DFT results

r²SCAN predicts that Y6PaO12 (space group No. 148) has an average volume per atom of 14.2 Å³/atom. r²SCAN predicts that Heusler Ru2MnSi (space group No. 225) (remark: in its own antiferromagnetic order) has a total magnetic moment per atom of 0.00 μ_B/atom. HSE gives Rb2ZnSnF6 (space group No. 225) a calculated E_g^dir of 5.11 eV, a calculated band-gap energy (incl. SOC) of 4.44 eV and a calculated direct gap E_g,dir with spin-orbit coupling included of 5.08 eV. r²SCAN gives Sc3Ni2Al (space group No. 227) an absorptive part of the interband relative permittivity at 0.5 eV of 74, an absorptive part of the interband relative permittivity at 0.75 eV of 47, an absorptive part of the interband relative permittivity at 1 eV of 39, an absorptive part of the interband relative permittivity at 1.25 eV of 32, an absorptive part of the interband relative permittivity at 1.5 eV of 33 and an absorptive part of the interband relative permittivity at 2 eV of 20. r²SCAN+rVV10 predicts that cubic CoO(100) on a cubic MgAl2O4(100) substrate has a smallest cross-interface atomic separation of 1.83 angstrom. r²SCAN+rVV10 predicts that CaBi2Te4 (space group R-3m) has an electric field gradient (EFG) V_zz at calcium nuclei of -0.31 ×10²¹ V/m², an EFG asymmetry parameter η at the Ca site of 0.00, an absolute value of the nuclear quadrupole coupling constant of calcium of 0.310 MHz, a Ca NQR frequency ν_NQR (highest line) of 0.066 MHz, an electric field gradient (EFG) V_zz at bismuth nuclei of 3.83 ×10²¹ V/m² and an EFG asymmetry parameter η at the Bi site of 0.00. r²SCAN+rVV10 gives C4H14F2N2O10P2U2(10-2) surface (space group No. 2) (top layer OF, then 2 H) an occupied surface-state level above the bulk VBM of 0.33 eV and an average surface stress (f_xx + f_yy)/2 (positive in tension) of 0.1 N/m. r²SCAN predicts that Pd14InBi (space group No. 123) has a DOS at the Fermi level (SOC included) of 0.98 per eV per atom. GGA-PBEsol gives ZnPt2In (space group No. 25) a lowest q = 0 optical phonon frequency ν_opt (minus sign if imaginary) of 46.74 cm^-1. r²SCAN predicts that LaNi6Ge4 (space group No. 187) has a volume-specific absorption cross-section σ_abs/V of a small sphere in H₂O (400–700 nm) of 16 μm²/μm³ and a volume-specific absorption cross-section σ_abs/V of a small sphere in H₂O (700–1350 nm) of 6.0 μm²/μm³. r²SCAN predicts that Sc2Rh2Zn (space group No. 15) has an E_f of -0.78 eV per atom. HSE predicts that SrScAl2 (space group No. 38) has a calculated bandgap of 0.00 eV. r²SCAN predicts that MgSi2 (space group R-3m) has a Si 3p orbital occupancy per atom of 3.2 and an occupied Si 3p band centre relative to E_F of -4.04 eV. r²SCAN+U gives LiPbCrO4 (space group No. 74) a highest spin moment in any atom-centred sphere of 2.44 μB and a stabilization energy of the best altermagnetic state over the best competing magnetic state of -13 meV per magnetic atom. r²SCAN+rVV10 gives CdSb2 (space group No. 98) (temp. 600 K) a median phonon mean free path for heat conduction of 18 nm, a median group velocity of heat-carrying phonons of 1.5 km/s and a κ-weighted median phonon relaxation time of 9.7 ps. r²SCAN gives TiNb2AlC2 (space group No. 194) an average volume per atom of 13.1 Å³/atom. GGA-PBEsol predicts that the (310) surface of Ba2Pd (space group P42/mnm) has a specific surface energy of 0.56 J m⁻². GGA-PBEsol predicts that GdNi2P2 (space group No. 139) has a plasma energy ħω_p per spin of 2.6 eV, a DOS at E_F per spin channel of 0.17 per eV per atom, a spin-resolved e–ph coupling parameter, either spin of 0.23 and a λ_tr (each spin) of 0.26. r²SCAN gives LaPt5Ga2 (space group No. 71) a bulk modulus B_0 of 169 GPa. HSE predicts that the (100) surface of La2Zr2O7 (space group Cmc21) (ending in La2Zr2O7 over La2Zr2O7, from the bulk band edges) has a surface IP of 6.07 eV. r²SCAN+U gives Ni2Ge3O8 (space group No. 12) an average volume per atom of 10.2 Å³/atom. r²SCAN with hybrid band edges predicts that amorphous Nb0.9Er0.1O1.75N0.44 on 4H-SiC (remark: a learned potential made the glass; 4f levels left out) has a valence-band offset ΔE_v (hole barrier) of 1.254 eV. PBEsol+U+SOC predicts that MgMnTe2 (space group P-4m2) (remark: not the ground state) has a calculated bandgap of 1.36 eV. r²SCAN+rVV10 predicts that AgScP2S6 (space group No. 163) has a calculated bandgap of 2.15 eV. r²SCAN+U predicts that PbMnOsO6 (space group No. 163) has an average volume per atom of 13.1 Å³/atom. r²SCAN predicts that Dy4Ni10Ga21 (space group C2/m) has an electronic density of states at the Fermi level N(E_F) of 0.28 per eV per atom. r²SCAN gives KAm2NbO6 (space group No. 12) a hole effective mass along [010] of 4.6 m0 and a hole mass along the a-axis of 49 m0. HSE gives Ba4MgTe5 (space group No. 139) a lowest q = 0 optical phonon frequency ν_opt (minus sign if imaginary) of -136.9 cm^-1. HISS predicts that Ta2Ru2VN5 (space group No. 187) has a density of states within about 0.2 eV of the Fermi energy of 0.477 states/eV per atom. r²SCAN+U+rVV10 predicts that NaTlCoCl4 (space group P21/m) has a conduction-band effective mass at 14° from the c axis of 13 m0, a conduction-band effective mass along b of 34 m0 and an electron eff. mass (14° off the (100) normal) of 45 m0. r²SCAN + spin-orbit coupling predicts that Ni5Cu2Ga (space group No. 139) has a magnetic polarization J (spin only) of 0.23 T. PET-MAD-S 1.6 (machine-learned potential) predicts that SnGeCSi5 (space group No. 16) (uniaxially strained by +3% along [001]) has an average volume per atom of 19.1 Å³/atom.